Calculated properties

β-gallium sesquioxide, complex of Mg at the Ga position and a native Ga interstitial; HSE06 (remark: shallow levels aren't counted); max. stable charge state: 2 e; lowest stable q: 0 e
HfZrO4 (Pc), Sc on Hf's site next to Y on Hf's site, an ordered alloy; HSE06 (remark: the host may rearrange around Sc_Hf–Y_Hf(+2); shallow levels aren't counted); max. stable charge state: 2 e
monoclinic zirconium(IV) oxide, complex of Al at the Zr position and a F interstitial; HSE06 (remark: Al_Zr–F_i(0) can rearrange into a lower defect; Al_Zr–F_i can rearrange into a lower defect; shallow levels aren't counted); max. stable charge state: 0 e
alpha-quartz SiO2 (P3221), Al on Si's site; HSE06 (remark: shallow levels aren't counted); max. stable charge state: 1 e; lowest stable q: -1 e
elemental silicon, complex of a substitutional In impurity and a Fe interstitial; HSE06 (remark: shallow levels aren't counted); max. stable charge state: 1 e; lowest stable q: 0 e
anatase TiO2 (I41/amd), Al on Ti's site next to F on O's site; HSE06 (remark: shallow levels aren't counted); max. stable charge state: 1 e; lowest stable q: 0 e
alpha-Al2O3 (R-3c), La on Al's site next to a vacancy of O; HSE06 (remark: a lower state of La_Al–v_O(+3) may be missing; shallow levels aren't counted); max. stable charge state: 3 e
zinc-blende CdTe (F-43m), Cl on Te's site next to interstitial H; HSE06 (remark: shallow levels aren't counted); max. stable charge state: 2 e; lowest stable q: 0 e